Computed values

| crystal | symmetry | functional | result |
|---|---|---|---|
| La3AlS6 | Cmc21, #36 | r2SCAN+rVV10 | mean net atomic charge of La from Bader analysis 1.95 e; mean net atomic charge of Al from Bader analysis 2.34 e; mean net atomic charge of S from Bader analysis -1.37 e |
| Cs3Sr2US6 | C2/m | r2SCAN+rVV10 | mean net atomic charge of Cs from Bader analysis 0.79 e; mean net atomic charge of Sr from Bader analysis 1.53 e; mean net atomic charge of U from Bader analysis 2.21 e; mean net atomic charge of S from Bader analysis -1.27 e |
| Ca5Ga2N4 | Cmce, #64 | DFT (r2SCAN) | mean net atomic charge of Ca from Bader analysis 1.39 e; mean net atomic charge of Ga from Bader analysis 0.41 e; mean net atomic charge of N from Bader analysis -1.88 e |
| Ag2ThF6 | Immm, #71 | DFT (r2SCAN) | mean net atomic charge of Ag from Bader analysis 0.82 e; mean net atomic charge of Th from Bader analysis 3.02 e; mean net atomic charge of F from Bader analysis -0.78 e |
| ordered LiTiPtGa0.5Al0.5 | P-4m2, #115 | DFT (r2SCAN) | mean net atomic charge of Li from Bader analysis 0.83 e; mean net atomic charge of Ti from Bader analysis 1.42 e; mean net atomic charge of Pt from Bader analysis -3.02 e; mean net atomic charge of Ga from Bader analysis -0.06 e; mean net atomic charge of Al from Bader analysis 1.60 e |
| C14H18N4O3 | P-1, #2 | r2SCAN+rVV10 | mean net atomic charge of C from Bader analysis 0.44 e; mean net atomic charge of H from Bader analysis 0.14 e; mean net atomic charge of O from Bader analysis -1.16 e; mean net atomic charge of N from Bader analysis -1.32 e |
| Y3Mg3CuGaAl | P-6, #174 | DFT (r2SCAN) | mean net atomic charge of Y from Bader analysis 1.48 e; mean net atomic charge of Mg from Bader analysis 1.29 e; mean net atomic charge of Cu from Bader analysis -3.08 e; mean net atomic charge of Ga from Bader analysis -2.64 e; mean net atomic charge of Al from Bader analysis -2.62 e |
| CaBi2(O2)(PO4)2 | Fdd2 | DFT (r2SCAN) | mean net atomic charge of Ca from Bader analysis 1.68 e; mean net atomic charge of Bi from Bader analysis 2.09 e; mean net atomic charge of P from Bader analysis 3.87 e; mean net atomic charge of O from Bader analysis -1.36 e |
| SrIr2GaGe | P4/nmm, #129 | DFT (r2SCAN) | mean net atomic charge of Sr from Bader analysis 1.41 e; mean net atomic charge of Ir from Bader analysis -1.10 e; mean net atomic charge of Ga from Bader analysis 0.50 e; mean net atomic charge of Ge from Bader analysis 0.29 e |
| SrCdCl4 | I41/a, #88 | r2SCAN+rVV10 | mean net atomic charge of Sr from Bader analysis 1.65 e; mean net atomic charge of Cd from Bader analysis 1.22 e; mean net atomic charge of Cl from Bader analysis -0.72 e |
| La4Zr3O12 | P1 | DFT (r2SCAN) | mean net atomic charge of La from Bader analysis 2.13 e; mean net atomic charge of Zr from Bader analysis 2.66 e; mean net atomic charge of O from Bader analysis -1.37 e |
| Y3Fe6Co2Ni | R-3m | DFT (r2SCAN) | mean net atomic charge of Y from Bader analysis 1.51 e; mean net atomic charge of Fe from Bader analysis -0.39 e; mean net atomic charge of Co from Bader analysis -0.57 e; mean net atomic charge of Ni from Bader analysis -1.08 e |
| Rh2Al | Cmcm, #63 | DFT (r2SCAN) | mean net atomic charge of Rh from Bader analysis -1.07 e; mean net atomic charge of Al from Bader analysis 2.13 e |
| Na2CuSiS4 | I-4 | DFT (r2SCAN) | mean net atomic charge of Na from Bader analysis 0.87 e; mean net atomic charge of Cu from Bader analysis 0.70 e; mean net atomic charge of Si from Bader analysis 2.68 e; mean net atomic charge of S from Bader analysis -1.28 e |
| Rb2BaPa2S7 | I4/mmm | r2SCAN+rVV10 | mean net atomic charge of Rb from Bader analysis 0.84 e; mean net atomic charge of Ba from Bader analysis 1.59 e; mean net atomic charge of Pa from Bader analysis 2.33 e; mean net atomic charge of S from Bader analysis -1.13 e |
| CuMg2Se3 | P63/mcm | DFT (r2SCAN) | mean net atomic charge of Cu from Bader analysis 0.47 e; mean net atomic charge of Mg from Bader analysis 1.68 e; mean net atomic charge of Se from Bader analysis -1.27 e |